Calculated properties

Calculations on Mg6Sn2Ge [Immm, orthorhombic] with r2SCAN meta-GGA yield a computed Eg^dir (with SOC) of 0.48 eV.

With HSE06 hybrid DFT, we obtain for the (101) facet of Ca4InSb [P4/mmm, tetragonal] (slab thickness = 4.3 Å) (remark: doubtful: this k-mesh is coarse for a metal) an E_vac − E_CBM of 2.15 eV.